We ran r2SCAN+rVV10 shifted to the HSE06 gap on FrNbS4 in C2/c and found that its refractive index at 589 nm (at 23° from a) is 2.26, its refractive index at 589 nm (at 24° from c) is 2.59 and its refractive index at 589 nm (along b) is 3.09.
We ran r2SCAN+rVV10 shifted to the HSE06 gap on Tl2TeI6 in P21/c and found that its refractive index at 589 nm (along b) is 3.43, its refractive index at 589 nm (nearly perpendicular to the bc plane) is 3.46 and its refractive index at 589 nm (at 9° from c) is 3.57.
We ran r2SCAN+U+rVV10 shifted to the HSE06 gap on CsRb2MnBr5 in I4/mcm and found that its refractive index at 589 nm (across c) is 1.74 and its refractive index at 589 nm (along c) is 1.76.
We ran r2SCAN+rVV10 shifted to the HSE06 gap on C13H8O3S in C2/c and found that its refractive index at 589 nm (at 33° from c) is 1.61, its refractive index at 589 nm (along b) is 2.12 and its refractive index at 589 nm (at 17° from a) is 2.17.
We ran r2SCAN+rVV10 shifted to the HSE06 gap on silicon monotelluride in Cmc2_1 and found that its refractive index at 589 nm (along a) is 3.73, its refractive index at 589 nm (along b) is 3.78 and its refractive index at 589 nm (along c) is 2.52.
We ran r2SCAN shifted to the HSE06 gap on Ba4Re2O9(BO3) in Cm and found that its refractive index at 589 nm (along a) is 2.09, its refractive index at 589 nm (at 40° from c) is 2.24 and its refractive index at 589 nm (at 32° from b) is 2.24.
When Zn6VO4(PO4)3 in P1 is calculated with r2SCAN shifted to the HSE06 gap, the refractive index at 589 nm (at 52° from c) is 1.71, the refractive index at 589 nm (at 42° from b) is 1.73 and the refractive index at 589 nm (at 44° from a) is 1.76.
When PaSeCl2 in P2_1/m is calculated with r2SCAN+rVV10 shifted to the HSE06 gap, the refractive index at 589 nm (at 35° from a) is 2.00, the refractive index at 589 nm (at 4° from b) is 2.15 and the refractive index at 589 nm (at 37° from c) is 2.16.
When CsLiTlCl3 in P21/m is calculated with r2SCAN+rVV10 shifted to the HSE06 gap, the refractive index at 589 nm (at 12° from a) is 1.72, the refractive index at 589 nm (along b) is 1.74 and the refractive index at 589 nm (at 20° from c) is 1.75.
We ran r2SCAN+U shifted to the HSE06 gap on K2Co3(P2O7)2·2H2O in P2_1/c and found that its refractive index at 589 nm (along b) is 1.62, its refractive index at 589 nm (at 23° from c) is 1.62 and its refractive index at 589 nm (at 13° from a) is 1.63.
When BaCrF5 in C2/c is calculated with r2SCAN+U shifted to the HSE06 gap, the refractive index at 589 nm (at 3° from c) is 1.46, the refractive index at 589 nm (along b) is 1.48 and the refractive index at 589 nm (nearly perpendicular to the bc plane) is 1.50.
When SrEuVO2Br2 in I4mm is calculated with r2SCAN+U shifted to the HSE06 gap, the refractive index at 589 nm (across c) is 2.10 and the refractive index at 589 nm (along c) is 2.11.
We ran r2SCAN shifted to the HSE06 gap on Ru(TeO3)2 in P2_1/c and found that its refractive index at 589 nm (perpendicular to the ab plane) is 2.35, its refractive index at 589 nm (along b) is 2.38 and its refractive index at 589 nm (along a) is 2.44.
We ran r2SCAN+rVV10 shifted to the HSE06 gap on mercury(II) iodide nitrate in Pnma and found that its refractive index at 589 nm (along a) is 2.11, its refractive index at 589 nm (along b) is 1.94 and its refractive index at 589 nm (along c) is 2.10.
When Au2O3 in Fdd2 is calculated with r2SCAN shifted to the HSE06 gap, the refractive index at 589 nm (along a) is 3.07, the refractive index at 589 nm (along b) is 2.89 and the refractive index at 589 nm (along c) is 2.58.
We ran r2SCAN shifted to the HSE06 gap + SOC on SrPb2US6 in R3 and found that its refractive index at 589 nm (across c) is 3.28 and its refractive index at 589 nm (along c) is 2.95.